Simulation summary

In2Al3P4Sb (R3m, rhombohedral) / GFN1-xTB (tight binding) / unit cell volume (hexagonal axes, 30 atoms) 709.9 Å³ / volume per atom 23.66 Å³
LuB3O6 (P21, monoclinic) / PBE / volume of the unit cell (Z = 2) 173.4 Å³ / volume per atom 8.670 Å³